Computed values

tetragonal Ir5Cd2GaB2 [P4/mbm, no. 127] by r2SCAN meta-GGA -> magnetic moment 0.00 μB/formula unit
tetragonal BaCaH2I2 [P4mm, no. 99] by rev-vdW-DF2 -> magnetic moment 0.00 μB/formula unit
rhombohedral BiGa2FeO6 [R3, no. 146] by PBEsol+U (remark: not the ground state) -> magnetic moment 5.0 μB/formula unit
antiperovskite Mn3IrN [Pm-3m] by r2SCAN meta-GGA -> magnetic moment 0.00 μB/formula unit
cubic MgHg3Te4 [P-43m, no. 215] by r2SCAN+rVV10 -> magnetic moment 0.00 μB/formula unit
monoclinic Sc5Co [C2/m, no. 12] by r2SCAN meta-GGA -> magnetic moment 0.89 μB/formula unit
layered perovskite K2NiF4 by HSE06 hybrid DFT (remark: not the ground state) -> magnetic moment 2.00 μB/formula unit
rhombohedral CsNi3Ge4 [R-3m, no. 166] by DFT (PBEsol) -> magnetic moment 0.00 μB/formula unit
monoclinic AgCuF4 [P21/c, no. 14] by r2SCAN meta-GGA -> magnetic moment 0.00 μB/formula unit
hexagonal ScAl2N3 [P63/mmc, no. 194] by r2SCAN meta-GGA -> magnetic moment 0.00 μB/formula unit
monoclinic Cs3Cr2O2F7 [C2/c, no. 15] by r2SCAN meta-GGA (remark: another spin order may be lower) -> magnetic moment 4.00 μB/formula unit
hexagonal LaIr2Ga3 [P6/mmm, no. 191] by r2SCAN meta-GGA -> magnetic moment 0.00 μB/formula unit
Gd2S2Te [I4/mmm] by DFT (PBEsol) (remark: another spin order may be lower) -> magnetic moment 14.0 μB/formula unit
NpOs2Si2 [I4/mmm] by DFT-LDA -> magnetic moment 3.19 μB/formula unit
orthorhombic SmPtGe [Imm2, no. 44] by DFT (PBE) (remark: 4f moments left out) -> magnetic moment 0.00 μB/formula unit
orthorhombic FeCoNi5 [Imm2, no. 44] by r2SCAN meta-GGA (remark: another spin order may be lower) -> magnetic moment 8.02 μB/formula unit